| compound | symmetry | method | result |
|---|---|---|---|
| NaTi9Ta4NS25 | P1 | DFT (r2SCAN) | conventional cell volume (40 atoms) 882.4 Å³ |
| Hf4CN | #65 | SevenNet-0 (machine-learned potential) | conventional cell volume (Z = 2) 191.9 Å³; volume per atom 15.99 Å³ |